Simulation summary

monoclinic PbFeO4 in P2/c by r2SCAN+U -> B/G ratio 2.46, longitudinal sound velocity vL 5.42 km s⁻¹, shear sound velocity 2.78 km s⁻¹, average sound velocity 3.12 km s⁻¹, Debye characteristic temperature 411 K, minimum lattice thermal conductivity 1.2 W/mK